BaGa₄O₇ [Pmn2₁]
functional: r²SCAN
compliances at 0 K (S11): 14.2 1/TPa
compliances at 0 K (S22): 14.7 1/TPa
compliances at 0 K (S33): 14.8 1/TPa
compliances at 0 K (S12): -3.93 1/TPa
compliances at 0 K (S13): -2.37 1/TPa
compliances at 0 K (S23): -2.91 1/TPa

Ge3SiO8 [P3221]
functional: r²SCAN
compliances at 0 K (S11 + S12): 12.8 1/TPa
compliances at 0 K (S13): -2.84 1/TPa
compliances at 0 K (S33): 10.4 1/TPa